Formula	Symmetry	System	Theory	Remark	Result
K2OSe3U	Immm	-	r2SCAN+rVV10	-	potassium electric field gradient (Vzz) 0.74 ×10²¹ V/m²; asymmetry parameter η of the K EFG tensor 0.64; K quadrupolar coupling magnitude 1.07 MHz; highest ν_NQR(K) 0.573 MHz; oxygen electric field gradient (Vzz) 1.78 ×10²¹ V/m²; asymmetry parameter η of the O EFG tensor 0.98
BaCo4InO7	P1	-	r2SCAN+U	-	magnetic moment per atom 0.00 μ_B/atom
Ca3Au8Al3	C2/m	-	r2SCAN	metallic, and in good metals electrons carry most of the heat	Pugh's ratio B/G 2.92; longitudinal wave velocity 3.29 km s⁻¹; shear-wave speed cs 1.59 km s⁻¹; average acoustic velocity 1.79 km s⁻¹; Debye temperature θD 196 K; amorphous limit of the lattice thermal conductivity 0.49 W/m-K
Na2AgScF6	R3	-	HSE06	-	calculated energy band gap 5.23 eV
TiRhIn5	P4/mmm	-	r2SCAN	metallic, and in good metals electrons carry most of the heat	Pugh's ratio B/G 2.46; longitudinal wave velocity 4.06 km s⁻¹; shear-wave speed cs 2.08 km s⁻¹; average acoustic velocity 2.33 km s⁻¹; Debye temperature θD 252 K; amorphous limit of the lattice thermal conductivity 0.60 W/m-K
Ca8GeRh2	Cm	-	r2SCAN	-	first-neighbor distance r(Ca–Rh) 2.89 Å; first-neighbor distance r(Ca–Ge) 3.11 Å
scheelite lanthanum niobate	-	Nb(i)	DD-RSH-CAM	-	(2+/+) double donor level above the valence band 4.38 eV; (2+/+) double donor level below the conduction band 2.67 eV; (+/0) donor level above the valence band 5.28 eV; (+/0) donor level below the conduction band 1.77 eV; (0/−) acceptor level above the valence band 5.55 eV; (0/−) acceptor level below the conduction band 1.50 eV
CrIrS	Cmcm	-	r2SCAN+D3(BJ)	-	electronic density of states near the Fermi level (within about 0.2 eV) 0.517 states/eV per atom
AgCr4GaSe8	F-43m	-	r2SCAN	-	CBM effective mass 0.13 m0
MnRu5V2	I4/mmm	-	r2SCAN	-	magnetic moment per atom 0.38 μ_B/atom
LuPu2O4	Fd-3m	-	r2SCAN+U	-	modulus of the Pu atomic spin moment with SO coupling 4.51 μ_B; total spin moment (SOC included) 10.71 μB per formula unit
Pt2Se3	R-3m	-	r2SCAN+rVV10	-	K0 59 GPa